Computed values

At the MACE-MPA-0 (machine-learned potential) level, CrMoN2 (P-3m1, #164) shows a volume of the unit cell (16 atoms) of 147.4 Å³ and a volume per atom of 9.215 Å³.

According to r2SCAN, Na2Ca3Al8Te16 (P222, #16) has a unit cell volume (Z = 1) of 911.2 Å³.

According to PBE, RbKPd (Pnma, #62) has a cell volume (12 atoms) of 471.0 Å³.

According to r2SCAN, Rb2CaTiO4 (I-4) has a volume of the unit cell (Z = 2) of 309.1 Å³ and a volume per atom of 19.32 Å³.

According to PBEsol, B2 ScAg has a volume of the unit cell (2 atoms) of 38.72 Å³.

At the LDA level, HfTe (P-6m2, #187) shows a cell volume (2 atoms) of 44.45 Å³ and a volume per atom of 22.23 Å³.

According to r2SCAN, ZrPd6Tl (P4/mmm, #123) has a cell volume (8 atoms) of 130.5 Å³.

According to PBE, TaV3C4 (Cmmm, #65) has a unit cell volume of 153.9 Å³ and a number of atoms in the cell of 16.

At the PBEsol level, BaHCl (barium hydride chloride) (P4/nmm, #129) shows a unit cell volume (Z = 2) of 133.2 Å³.

According to rev-vdW-DF2, BaIn2O4 (R-3m, #166) has a unit cell volume (hexagonal axes) of 365.6 Å³ and a number of atoms in the cell of 21.

According to PET-OMat-S (machine-learned potential), CdSnBi2 (P4/mmm, #123) has a unit cell volume (Z = 1) of 117.1 Å³.

According to GFN1-xTB (tight binding), SnSiGe8C2 (Cm, #8) has a unit cell volume of 483.6 Å³ and a number of formula units Z of 2.

According to r²SCAN+U, Ni2IrO5 (P21/c) has a cell volume (Z = 4) of 313.3 Å³.

At the r²SCAN+rVV10 level, NaCuAl2Te4 (C2/m) shows a unit cell volume (32 atoms) of 959.0 Å³.

According to MS2, NbO (niobium(II) oxide) (P-6m2, #187) has a unit cell volume (Z = 1) of 22.13 Å³ and a volume per atom of 11.06 Å³.

At the PBEsol level, YSc5N6 (P2/m) shows a conventional cell volume (12 atoms) of 140.6 Å³.

According to GFN1-xTB (tight binding), ordered InSb0.2As0.8 (I-4m2, #119) has a cell volume (20 atoms) of 588.0 Å³ and a volume per atom of 29.40 Å³.

According to PBE, Li2PbNb2O7 (I4/mmm, #139) has a volume of the conventional unit cell (24 atoms) of 296.5 Å³.

According to r²SCAN+rVV10, CoCuAl2 (P4/mmm, #123) has a volume of the conventional unit cell of 47.92 Å³, a number of atoms in the cell of 4 and a volume per atom of 11.98 Å³.

At the r2SCAN level, Rb2SnBrI3 (Immm) shows a volume of the unit cell of 661.8 Å³, a number of formula units Z of 2 and a volume per atom of 47.27 Å³.

At the PET-OMat-S (machine-learned potential) level, Nb4SiGeC2 (P-6m2, #187) shows a unit cell volume (8 atoms) of 114.9 Å³.

At the SevenNet-l3i5 (machine-learned potential) level, BiAlO2Te (I4mm, #107) shows a unit cell volume of 196.7 Å³ and a number of atoms in the cell of 10.

According to r²SCAN+rVV10, In2Ga4O9 (C2/m) has a unit cell volume (Z = 4) of 695.4 Å³.

At the r2SCAN level, 1T-manganese diselenide (P-3m1, #164) shows a cell volume of 66.48 Å³ and a number of atoms in the cell of 3.

At the BEEF-vdW level, BeCu2SiSe4 (Pmm2, #25) shows a cell volume (Z = 1) of 166.2 Å³ and a volume per atom of 20.77 Å³.

According to PBEsol, In4GaAs4Sb (R3m) has a unit cell volume (hexagonal axes, 30 atoms) of 849.6 Å³ and a volume per atom of 28.32 Å³.

According to r²SCAN+U, Ni15AlO16 (P4/mmm, #123) has a volume of the conventional unit cell of 292.5 Å³ and a number of formula units Z of 1.

At the r²SCAN+rVV10 level, HfF3 (hafnium(III) fluoride) (Pm-3m, #221) shows a conventional cell volume of 71.84 Å³ and a number of atoms in the cell of 4.

At the revPBE level, LuCo3B2 (P6/mmm, #191) shows a cell volume (Z = 1) of 64.92 Å³ and a volume per atom of 10.82 Å³.

At the PET-OMat-S (machine-learned potential) level, Hf3ScBi2 (P-4m2, #115) shows a conventional cell volume of 144.8 Å³ and a number of formula units Z of 1.

According to r2SCAN, NiPtSi (P-62m, #189) has a unit-cell volume (9 atoms) of 113.3 Å³ and a volume per atom of 12.59 Å³.

According to PBE, Li2CdSiO4 (Pmn2_1, #31) has a unit cell volume of 181.9 Å³ and a number of atoms in the cell of 16.